At the HSE06 level, Cd₂HgCu₂S₅ (#160) shows a unit cell volume (hexagonal axes) of 663.7 Å³ and a number of atoms in the cell of 30.
According to PBE, yttrium oxybromide (YOBr) (#129) has a unit cell volume of 139.9 Å³ and a number of formula units Z of 2.
According to PBEsol, Y₅PdAl₄ (#123) has a unit cell volume (10 atoms) of 222.8 Å³.
At the r2SCAN level, LaAuBi (F-43m) shows a unit cell volume of 361.8 Å³ and a number of atoms in the cell of 12.
At the HSE06+D3 level, alpha-N (Pa-3) (remark: doubtful: two programs disagree under rVV10) shows a unit cell volume of 170.6 Å³, a number of atoms in the cell of 8 and a volume per atom of 21.32 Å³.
According to r2SCAN, Ni₅Al₃ (#65) has a unit cell volume of 181.4 Å³ and a number of formula units Z of 2.
According to r2SCAN+rVV10, NaLiZnCl4 (Pna21) has a unit cell volume (28 atoms) of 684.9 Å³ and a volume per atom of 24.46 Å³.
At the PBEsol level, tetragonal silicon disulfide shows a unit cell volume of 259.9 Å³ and a number of formula units Z of 4.
According to r2SCAN, Si3As4 (P-43m) has a unit cell volume (7 atoms) of 151.3 Å³.
According to r2SCAN+rVV10, CsTi₃Sn₂Sb₃ (#191) has a unit cell volume (Z = 2) of 477.7 Å³ and a volume per atom of 26.54 Å³.
According to PBEsol, InSn (#12) has a unit cell volume of 103.4 Å³ and a number of atoms in the cell of 4.
At the r2SCAN level, LaPdPt₂Au₂ (#65) shows a unit cell volume (12 atoms) of 234.4 Å³ and a volume per atom of 19.53 Å³.
At the rVV10 level, ZnSiN2 (P-6m2) shows a unit cell volume of 49.05 Å³ and a number of atoms in the cell of 4.
According to PBE, B20 osmium monosilicide has a unit cell volume of 110.1 Å³, a number of formula units Z of 4 and a volume per atom of 13.76 Å³.
At the PBE level, HfZr₂NbO₈ (#25) shows a unit cell volume (Z = 1) of 135.7 Å³ and a volume per atom of 11.31 Å³.
At the PET-OMAD-S (machine-learned potential) level, Sn₃PtS₇Se (#160) shows a unit cell volume (hexagonal axes) of 822.1 Å³, a number of atoms in the cell of 36 and a volume per atom of 22.84 Å³.
According to rev-vdW-DF2, carbon dioxide (CO₂) (#62) has a unit cell volume of 172.1 Å³ and a number of atoms in the cell of 12.
At the PET-OMat-S (machine-learned potential) level, NdFe₂Si₂ (#139) shows a unit cell volume (Z = 2) of 157.2 Å³.
At the PBEsol level, pyrochlore Hg₂Nb₂O₇ shows a unit cell volume of 1142 Å³, a number of atoms in the cell of 88 and a volume per atom of 12.98 Å³.
At the vdW-DF2 level, HfZr₃V₄Ge₄ (#107) shows a unit cell volume (24 atoms) of 428.7 Å³.
According to PBEsol, Heusler TiFe2Sn (Fm-3m) has a unit cell volume of 211.7 Å³, a number of formula units Z of 4 and a volume per atom of 13.23 Å³.
At the r2SCAN level, RaGe₄O₉ (#188) shows a unit cell volume of 404.0 Å³ and a number of formula units Z of 2.
At the r2SCAN level, YCu3I6 (P-31c) shows a unit cell volume (Z = 2) of 832.4 Å³.
At the PBEsol level, LuGe (P21/m) shows a unit cell volume of 81.66 Å³, a number of atoms in the cell of 4 and a volume per atom of 20.41 Å³.
According to r2SCAN+D4, AlB₂N₃ (#187) has a unit cell volume of 132.5 Å³, a number of formula units Z of 2 and a volume per atom of 11.04 Å³.
According to r2SCAN+rVV10, cubic BTO has a unit cell volume of 63.16 Å³, a number of atoms in the cell of 5 and a volume per atom of 12.63 Å³.
According to PBEsol, MoCo₂Al (#123) has a unit cell volume of 47.40 Å³, a number of formula units Z of 1 and a volume per atom of 11.85 Å³.
At the r2SCAN level, Zr6Pd7Al16 (Fm-3m) shows a unit cell volume of 1942 Å³, a number of formula units Z of 4 and a volume per atom of 16.74 Å³.
According to PBEsol, Co₂Ni₇PtPd₂ (#107) has a unit cell volume of 278.0 Å³ and a number of formula units Z of 2.
At the PBE level, MgSnGeSiN₄ (#1) shows a unit cell volume (16 atoms) of 206.7 Å³.
At the MACE-MPA-0 (machine-learned potential) level, La₂Sc₄P₂S (#8) shows a unit cell volume (18 atoms) of 415.7 Å³.
According to HSE06, TiVPd₂Si₄ (#123) has a unit cell volume of 108.4 Å³ and a number of atoms in the cell of 8.